| Crystal | Space group | Case | Functional | Result |
|---|---|---|---|---|
| Ca2MoO4 | Pbca | at 600 K | r2SCAN+U | lattice thermal conductivity (a) 3.4 W/(m K); lattice thermal conductivity (b) 3.2 W/(m K); lattice thermal conductivity (c) 2.9 W/(m K) |
| trigonal GaGeAsSe | P3m1, No. 156 | 600 K | r2SCAN+rVV10 | lattice thermal conductivity 8.3 W/(m K); isotopically pure lattice thermal conductivity 8.4 W/(m K); lattice thermal conductivity in 100 nm grains 5.1 W/(m K); lattice thermal diffusivity 5.0 mm²/s; isochoric heat capacity 1.67 MJ/(m³ K); heat capacity weighted anharmonic linewidth percent of frequency 1.5 |